First-principles data

We ran r2SCAN on Ti3PtC2 (P63/mmc) and found that its R(450 nm) is 43 %, its R(550 nm) is 52 %, its R(633 nm) is 56 % and its R(650 nm) is 55 %.

When the (3 1 -2) surface plane of Sc5Se8 (C2/m) (Se termination above Se and Sc) is calculated with r²SCAN+rVV10, the work function Φ is 4.85 eV.

We ran r2SCAN on C_{i} diffusion in wurtzite ZnO (+2 charge state) (remark: this method missed its lab check) and found that its E_m in the (0 0 1) plane is 1.04 eV.

We ran r2SCAN on Cs2TlInF6 (Fm-3m) and found that its ΔH_f is -2.77 eV/atom.

When Hf2AsSe6 (C2/m) is calculated with r²SCAN+rVV10, the exfoliation energy per unit area is 17.3 meV Å⁻², the per-atom exfoliation energy is 69 meV atom⁻¹, the exfoliation energy relative to a lower-energy bulk stacking is 19.1 meV Å⁻², the N(E_F) of the monolayer is 0.29 per eV per atom and the monolayer WF is 6.03 eV.

We ran r²SCAN+rVV10 on Zn5In2Te8 (I-4m2) and found that its average Bader volume of Zn is 17.2 Å^3, its average Bader volume of In is 24.0 Å^3 and its average Bader volume of Te is 40.6 Å^3.

We ran HSE06 on a neutral vacancy on the palladium sublattice (V_{Pd}) in Zn5Pd (P-62m) (36-atom host supercell, Pd-rich regime) (remark: doubtful: it includes the strain energy of another functional's geometry) and found that its formation energy is 2.21 eV.

We ran vdW-DF-cx on hexagonal ZrO (P-62m) and found that its D(E) averaged from about 0.4 eV below to about 0.4 eV above E_F is 0.101 states/eV per atom.

We ran r2SCAN on the (2 1 1) surface plane of Ti3Zr (Pmmn) and found that its surface energy per unit area is 1.97 J/m2.

We ran r²SCAN+rVV10 on BeHg3Te4 (I-42m) and found that its ΔH_f is -0.22 eV/atom.

When Si on S's site in zinc-blende ZnS (F-43m) is calculated with r²SCAN with HSE06 band edges, the trap level E_t − E_v (4+/3+) is 0.57 eV, the trap depth E_c − E_t (4+/3+) is 2.80 eV, the trap level E_t − E_v (+/0) is 1.08 eV, the trap depth E_c − E_t (+/0) is 2.29 eV, the trap level E_t − E_v (0/−) is 1.76 eV and the trap depth E_c − E_t (0/−) is 1.61 eV.

We ran r2SCAN on shandite-type In2Ni3S2 and found that its R(450 nm) is 39 %, its R(550 nm) is 42 %, its R(633 nm) is 42 % and its R(650 nm) is 41 %.